Cs₃AgPb₄ (No. 59) by DFT (r2SCAN) -> average QTAIM charge of Cs 0.72 e, average QTAIM charge of Ag -0.37 e, average QTAIM charge of Pb -0.45 e
In₃AsP₂ (No. 9), free holes by r²SCAN with spin–orbit coupling (remark: The undoped crystal's own electrons and holes change the coefficient by 10 μV/K or more up to 10¹⁸ per cm³ at 900 K, and the second set's often at heavier doping and lower temperature too. Those values hang on the gap, and on giving electrons and holes the same relaxation time. r2SCAN usually makes a gap too narrow. HSE06 gives these bands a gap of 1.02 eV) -> thermopower S with 1e+18 carriers/cm³ at 300 K 477 uV/K, thermopower S with 1e+19 carriers/cm³ at 300 K 285 uV/K, thermopower S with 1e+20 carriers/cm³ at 300 K 130 uV/K, thermopower S with 1e+21 carriers/cm³ at 300 K 46 uV/K
PtCrSnO₆ (No. 102) by r²SCAN with spin–orbit coupling -> spin-only saturation magnetization μ₀M_s 0.24 T
ZnWO₄ (No. 13), substitutional chlorine impurity at the oxygen site, at (x, y, z) = (0.24, 0.12, 0.6), Wyckoff 4g by hybrid DFT (HSE06) -> (+/0) defect level above the top of the valence band 3.39 eV, donor ionization energy (+/0) 0.99 eV, acceptor ionization energy (0/-) 3.59 eV, (0/-) defect level below the bottom of the conduction band 0.80 eV
CaGd₃Cd₁₂ (No. 187) by DFT (r2SCAN) -> density of states within about 0.4 eV of the Fermi energy 0.501 states/eV per atom, spin polarization near the Fermi level -7.97 %, maximum atom-resolved spin moment 7.315 μ_B
Hf₅ZrN₃ (No. 12) by DFT (r2SCAN) -> Fermi-level density of states 0.41 per eV per atom
Cd3O2 (Cc) by DFT (r2SCAN) -> hole eff. mass (9° from ab-plane normal) 0.26 m0, mh at 9° to [100] 0.88 m0, hole effective mass along [010] 2.1 m0
fcc palladium(111) on a body-centered tetragonal indium(110) substrate by r²SCAN+rVV10 -> work of separation per unit area 3.15 J m-2, shortest interatomic distance across the interface 2.58 Å, Φ(film) − Φ(substrate) 1.18 eV
AgAu₂Sn₃ (No. 62) by DFT (r2SCAN) -> cell volume per atom 22 Å³/atom
InGa4AlNP5 (Cm) by DFT (PBEsol) (remark: doubtful: the gap is so narrow that the bands may be crossed or inverted) -> calculated band-gap energy 0.1 eV
TiNbCAs (No. 186) by DFT (r2SCAN) -> interband imaginary permittivity ε″ at 0.5 eV 63, interband imaginary permittivity ε″ at 0.75 eV 49, interband imaginary permittivity ε″ at 1 eV 40, interband imaginary permittivity ε″ at 1.25 eV 32, interband imaginary permittivity ε″ at 1.5 eV 27, interband imaginary permittivity ε″ at 2 eV 18
FeCo₂Sn₄ (No. 139) by WC -> magnetization M 0.3 μB/atom